Calculated properties

* InP3O9 (Cc, #9): r2SCAN meta-GGA cell volume V 692.1 Å³, number of formula units Z 4, volume per atom 13.31 Å³
* Re4TbSi2 (Cmmm, #65): r2SCAN meta-GGA cell volume V 231.4 Å³, number of formula units Z 2, volume per atom 16.53 Å³
* Al2CeGe2 (P-3m1, #164): r2SCAN meta-GGA cell volume V 110.1 Å³, number of atoms in the cell 5
* NbAlPbSrO6 (F-43m, #216): MACE-MPA-0 (machine-learned potential) cell volume V (40 atoms) 497.2 Å³
* Dy2O2S (P-3m1, #164): DFT (PBEsol) cell volume V (Z = 1) 79.44 Å³, volume per atom 15.89 Å³
* Cu2W3Ta (Cmmm, #65): DFT (PBEsol) cell volume V 176.5 Å³, number of atoms in the cell 12, volume per atom 14.71 Å³
* Hg3S2Se (I-4m2, #119): Stillinger-Weber (force field) cell volume V 313.0 Å³, number of atoms in the cell 12, volume per atom 26.09 Å³
* O3-VNaS2 (R-3m, #166): MACE-MPA-0 (machine-learned potential) (remark: not the ground state) cell volume V (hexagonal axes, Z = 3) 216.1 Å³
* Sn2CdMgP4 (I-4, #82): PET-OMat-S (machine-learned potential) cell volume V (16 atoms) 413.7 Å³
* Cs4NCl (P-43m, #215): DFT (PBEsol) cell volume V 369.2 Å³, number of atoms in the cell 6
* AlAgSc4 (C2/m, #12): r2SCAN meta-GGA cell volume V 258.2 Å³, number of formula units Z 2
* V6B3C (Amm2, #38): MS-B86bl cell volume V (Z = 2) 192.9 Å³
* Ag2SnCl6 (R-3): r2SCAN+rVV10 cell volume V (hexagonal axes, 27 atoms) 646.6 Å³
* MoSi2-type CuHf2 (I4/mmm, #139): DFT (PBE) cell volume V (Z = 2) 113.0 Å³, volume per atom 18.83 Å³
* Ag8SO3 (F-43m, #216): DFT (PBE) cell volume V 984.7 Å³, number of atoms in the cell 48
* Zn2HgMg3Cd2S8 (C2, #5): DFT (PBEsol) cell volume V (32 atoms) 720.3 Å³
* ScLuSi (I4/mmm, #139): r2SCAN meta-GGA cell volume V (12 atoms) 261.1 Å³
* BiSbS2O2 (Cmcm, #63): r2SCANh cell volume V (Z = 4) 435.0 Å³
* Mn2Hg2SeTe3 (P3m1, #156): r2SCAN meta-GGA (remark: doubtful: it relaxed to a cell whose proportions differ from the given one's by over 8%) cell volume V 225.2 Å³, number of formula units Z 1
* Ca6La3SrBa2 (I4mm, #107): r2SCAN meta-GGA cell volume V 1105 Å³, number of atoms in the cell 24, volume per atom 46.04 Å³
* SrSbS2I (P21/m): DFT (PBEsol) cell volume V 325.0 Å³, number of formula units Z 2
* EuBa2I4Br2 (P-1, #2): DFT (PBE) cell volume V (9 atoms) 485.7 Å³
* Ti3Ta3Ge2Si (P-62m, #189): DFT-LDA cell volume V (Z = 1) 138.6 Å³
* SnTlCl5 (C2/m, #12): r2SCAN+rVV10 cell volume V (28 atoms) 758.2 Å³, volume per atom 27.08 Å³
* Zr3HfO8 (P-1, #2): r2SCAN meta-GGA cell volume V 281.3 Å³, number of formula units Z 2
* Al2Ni (Cmcm, #63): r2SCAN meta-GGA cell volume V (Z = 4) 156.9 Å³
* M'-TaYO4: DFT (PBEsol) cell volume V (Z = 2) 145.1 Å³
* CdHg5S2Se4 (P1): optPBE-vdW cell volume V (Z = 1) 357.2 Å³
* Ni4Pt3Ge3Si (P3m1, #156): DFT (PBEsol) cell volume V 153.3 Å³, number of formula units Z 1, volume per atom 13.93 Å³
* In4ScN5 (P3m1, #156): r2SCAN meta-GGA cell volume V 1222 Å³, number of formula units Z 8
* HfO2 (P42/nmc, #137): PET-OMAD-S (machine-learned potential) cell volume V (6 atoms) 65.19 Å³
* Cu3Co3VNb (P-4m2, #115): DFT (PBEsol) cell volume V 93.92 Å³, number of formula units Z 1, volume per atom 11.74 Å³